Computed values

vdW-DF-cx gives Ba4Ag2AsP (P2/m) a calculated band gap E_g of 0.84 eV. HISS predicts that a (10-10)-cut slab of Rh₃MgCa₂ (roughly 10 angstroms thick, using the ordered phase's crystallographic axes, outermost calcium atoms replaced by lanthanum) has a calculated band gap E_g of 0.00 eV. HSEsol gives a free-standing 2D crystal of SnHfSe₄ (P2₁/m, No. 11) (1L nanosheet) a calculated band gap E_g of 1.29 eV. vdW-DF2 predicts that Zr₂HfS₂Se₄ (P3m1, No. 156) has a calculated band gap E_g of 0.55 eV.